{"formula": "TiAlCo4", "sg": "No. 216", "xc": "DFT (PBE)", "unit cell volume [Å³]": 290.0, "number of atoms in the cell": 24}
{"formula": "GeSe2", "sg": "No. 166", "xc": "rev-vdW-DF2", "cell volume (hexagonal axes) [Å³]": 210.3, "number of formula units Z": 3}
{"formula": "YZrCu2Ga2", "sg": "No. 187", "xc": "r2SCAN meta-GGA", "unit cell volume (Z = 1) [Å³]": 107.4}
{"formula": "MgCuGe", "sg": "No. 62", "xc": "r2SCAN+rVV10", "unit cell volume (12 atoms) [Å³]": 190.1}
{"formula": "LiBiHfTiO6", "sg": "No. 216", "xc": "PET-OMat-S (machine-learned potential)", "cell volume V [Å³]": 507.3, "number of atoms in the cell": 40}
{"formula": "BeZnSeTe", "sg": "No. 156", "xc": "PBE+D3(BJ)", "cell volume V (Z = 1) [Å³]": 88.53}
{"formula": "CSi5", "sg": "No. 156", "xc": "DFT (PBEsol)", "unit cell volume (Z = 2) [Å³]": 198.0}
{"formula": "InGa2AlP4", "sg": "No. 5", "xc": "SevenNet-l3i5 (machine-learned potential)", "volume of the conventional unit cell [Å³]": 708.8, "number of formula units Z": 4}
{"formula": "GdAgAl3", "sg": "No. 107", "xc": "r2SCAN meta-GGA", "unit cell volume [Å³]": 198.0, "number of atoms in the cell": 10}
{"formula": "RuAgZn2", "sg": "No. 123", "xc": "r2SCAN meta-GGA", "unit-cell volume (4 atoms) [Å³]": 56.62}
{"formula": "MoRu", "sg": "No. 51", "xc": "MS1", "unit cell volume [Å³]": 57.99, "number of formula units Z": 2, "volume per atom [Å³]": 14.50}
{"formula": "Li2CuW2O8", "sg": "P-1", "xc": "r2SCAN+U", "cell volume [Å³]": 139.0, "number of formula units Z": 1}
{"formula": "C11H24Cl6Ga2Te2", "sg": "No. 2", "xc": "PET-MAD-S 1.6+D3(BJ) (machine-learned potential)", "volume of the conventional unit cell [Å³]": 1181, "number of atoms in the cell": 90}
{"formula": "In2Ga2PSb2As", "sg": "P1", "xc": "DFT (PBE)", "unit cell volume (8 atoms) [Å³]": 230.0}
{"formula": "ZrWSe4", "sg": "No. 149", "xc": "r2SCAN+rVV10", "unit cell volume [Å³]": 1689, "number of formula units Z": 12}
{"formula": "HfSn3O8", "sg": "No. 115", "xc": "MACE-MPA-0 (machine-learned potential)", "cell volume V (12 atoms) [Å³]": 139.2}